| Compound | Symmetry | Method | Result |
|---|---|---|---|
| Zr4CuSi | P4/mcc, #124 | r²SCAN | rigidity modulus 39.5 GPa; Young modulus 107 GPa; Poisson ratio 0.35; ρ_calc 6.55 g/cc; bulk modulus −V(∂P/∂V) 117 GPa |
| Y2FeAl8 | P4/mmm, #123 | r²SCAN | rigidity modulus 73.8 GPa; Young modulus 172 GPa; Poisson ratio 0.17; ρ_calc 3.76 g/cc; bulk modulus −V(∂P/∂V) 86.6 GPa; Ranganathan–Ostoja-Starzewski anisotropy index 0.00 |
| sodalite-type Ca4Al6O12Te | - | r²SCAN | rigidity modulus 31 GPa; Young modulus 83 GPa |
| MgGaTiO4 | P4122 | r2SCAN+U | rigidity modulus 89.2 GPa; Young modulus 231 GPa; Poisson ratio 0.29; ρ_calc 4.62 g/cc; bulk modulus −V(∂P/∂V) 187 GPa; Ranganathan–Ostoja-Starzewski anisotropy index 0.21 |